First-principles data

Cu2 Te3 V1 (space group C2/m, No. 12) | DFT-r2SCAN | formation energy -0.31 eV/atom
cobalt sulfoantimonide (space group P2₁3, No. 198) | DFT-r2SCAN | quadrupole coupling size (Sb) 542 MHz | highest NQR line (Sb) 163 MHz | field gradient Vzz (S) 3.53 ×10²¹ V/m² | field gradient's asymmetry (S) 0.00 | quadrupole coupling size (S) 5.93 MHz | highest NQR line (S) 2.96 MHz
N4 Ti4 Zr1 (space group I4/m, No. 87), ε_biax = -3% in the (001) plane | DFT-HSE06 | energy relative to the unstrained cell 33.59 meV/atom | mean in-plane stress, positive in tension -16.66 GPa
LaPd2Cu3 (space group Cmmm) | DFT-r2SCAN | volume 16.5 Å³/atom
Al2 Cu2 S1 Te3 (space group C2, No. 5), silicon replacing aluminum (SiAl) | r²SCAN+rVV10 with HSE06 band edges | emission width at 300 K (hole capture at charge 0) 0.33 eV
Ag1 O2 Rb1 (space group Cmcm, No. 63), temperature: 300, carriers: electrons, doping: 19 | DFT-r2SCAN | mobility of electrons at 300 K by AMSET along the second-best axis 1 cm²/(V s) | share of polar phonons in the pure crystal's scattering of electrons at 300 K 98 % | rate at which polar phonons scatter electrons in the pure crystal at 300 K 388.1 per ps | mobility with 10¹⁹ electrons per cm³ at 300 K by AMSET 4 cm²/(V s) | conductivity with 10¹⁹ electrons per cm³ at 300 K by AMSET 6 S/cm | peak power factor with electrons at 300 K by AMSET along the best axis 20.9 μW/(cm K²)
K2 O9 Si3 Th1 (space group P6₃/m, No. 176) | DFT-r2SCAN | field gradient Vzz (K) 2.57 ×10²¹ V/m² | field gradient's asymmetry (K) 0.00 | quadrupole coupling size (K) 3.74 MHz | highest NQR line (K) 1.87 MHz | field gradient Vzz (Th) 6.08 ×10²¹ V/m² | field gradient's asymmetry (Th) 0.00
Rh2In2Sn (space group P4/mbm) | DFT-r2SCAN | width of hyperbolic range 0.00 eV | mean interband ε2 from 800 to 2500 nm 24
C15 HfMo₂ | PBE0 | magnetic moment 0.05 μB/atom
cubic SiC₂N₄ (110) covered by rhombohedral NaTmS₂ (0001) | r²SCAN+rVV10 with HSE06 band edges (remark: 4f levels left out) | valence offset (film less substrate) 2.16 eV | conduction offset (film less substrate) -0.236 eV
TaPt2S2Se4 (space group P3m1), -1% uniaxial strain along [11-20] | HSE06+D3(BJ) | density of states within about 0.2 eV of the Fermi level 0.187 states/eV per atom
Ag1 La2 Pt1 (space group P4/mmm, No. 123) | DFT-r2SCAN | electrons per atom (filled shells, Ag 4d) 9.7 | band centre from the Fermi level (filled shells, Ag 4d) -5.12 eV
Cu1 Hf2 Zn3 (space group Pmm2, No. 25) | DFT-r2SCAN | interband ε2 (0.5 eV) 40 | interband ε2 (0.75 eV) 19 | interband ε2 (1 eV) 17 | interband ε2 (1.25 eV) 21 | interband ε2 (1.5 eV) 21 | interband ε2 (2 eV) 16
C₁₃H₁₄MnNO₃ (space group C2, No. 5) | r²SCAN+rVV10 | electron density of states mass 5.9 m_e | effective density of conduction states at 300 K 3.6e+20 per cm³ | distance to the next conduction band 0.03 eV | hole mass 22 m_e | hole density of states mass 13 m_e | effective density of valence states at 300 K 1.2e+21 per cm³
P63/mmc AgCoO2(10-10) on F-43m AlAs(110) | r²SCAN+rVV10 with HSE06 band edges | valence offset (film less substrate) -1.02 eV | conduction offset (film less substrate) -0.20 eV
Ag1 F5 Mg2 (space group Cmcm, No. 63) | DFT-r2SCAN | mean phonon frequency (Ag) 87 cm-1 | mean phonon frequency (Mg) 341 cm-1 | mean phonon frequency (F) 290 cm-1
Ba1 Cu2 O2 (space group I4₁/amd, No. 141), temperature: 300 | derived from AMSET without the carriers' screening of phonons (r²SCAN's bands fitted to HSE06's, with spin-orbit coupling), and from the phonons' Boltzmann equation (r²SCAN+U) | peak figure of merit with electrons at 900 K for the lattice scaled from 300 K 0.23
Na2Ge3P3 (space group C2/m) | DFT-r2SCAN (remark: without LO-TO splitting) | highest zone-center phonon 385 cm-1
WIr2In (space group P4/mmm) | PET-MAD-S 1.6 (machine-learned potential) (remark: without LO-TO splitting) | highest zone-center phonon 185 cm-1
Ba1 Na1 O6 Ta1 Ti1 (space group F-43m, No. 216) | DFT-HSE06 | magnetic moment 0.00 μB/atom
Bi4 Mn3 O12 Sc1 (space group C2, No. 5), (1 0 -1) surface plane | DFT-r2SCAN | work function 3.73 eV
Cu3Ga (space group Imm2) | DFT-r2SCAN | width of hyperbolic range 0.00 eV | mean interband ε2 from 800 to 2500 nm 20
Nb1 Pd3 Zn2 (space group P4/mmm, No. 123), (1 1 0) surface plane, 6.0 Å slab | HSEsol | calculated band gap 0.00 eV
lacunar spinel AlV₄S₈ (space group F-43m, No. 216) | optB86b-vdW | magnetic moment 0.08 μB/atom
Sb-S-As-Te glass (21 at.% S, 20 at.% As and 9 at.% Te, balance Sb) | r²SCAN+rVV10 (remark: a learned potential made the glass) | density 5.284 g/cm³ | Young's modulus 27.0 GPa | mean coordination 2.81 | mean bond length 2.687 Å | formation energy 0.0112 eV/atom
Cu1 Hf1 Mn1 Se4 (space group Imma, No. 74), (1 1 0) surface plane, terminated by MnHfSe₄ over Cu | DFT-r2SCAN | work function 5.49 eV
Pb5 S4 Te1 (space group Immm, No. 71), (0 1 0) surface plane, 12.1 Å slab | DFT-PBEsol | surface energy 0.15 J/m2
caesium octahydrotriborate (space group Cmcm, No. 63) | DFT-r2SCAN | energy above hull 41 meV/atom | cohesive energy 3.44 eV/atom | density 2.06 g/cm³
B1 Fe1 Mg1 O4 (space group Pnma, No. 62) | r²SCAN+U | elastic constant (C44) 52.9 GPa | elastic constant (C55) 102 GPa | elastic constant (C66) 48.9 GPa
Cl4 Fr2 Hg1 (space group I4/mmm, No. 139) | r²SCAN+rVV10 | bulk over shear modulus 4.01 | longitudinal sound speed 2.27 km/s | transverse sound speed 0.98 km/s | mean sound speed 1.11 km/s | Debye temperature 101 K | minimum lattice thermal conductivity 0.22 W/(m K)
SrWO4 (space group P4/nbm), interstitial O | r²SCAN with HSE06 band edges (remark: further charges may be stable) | zero phonon line (electron capture at charge -1) 2.68 eV | relaxation energy (electron capture at charge -1) 1.59 eV | mean phonon energy (electron capture at charge -1) 59 meV | lower bound on the Huang Rhys factor (electron capture at charge -1) 26.9 | classical barrier to nonradiative capture (electron capture at charge -1) 0.19 eV | emission peak if radiative (electron capture at charge -1) 1.09 eV
Co4Ni8Pt (space group C2/m) | DFT-r2SCAN | elastic constant (C44) 145 GPa | elastic constant (C55) 84.4 GPa | elastic constant (C66) 150 GPa | elastic constant (C15) 29.7 GPa | elastic constant (C25) -7.1 GPa | elastic constant (C35) -36.5 GPa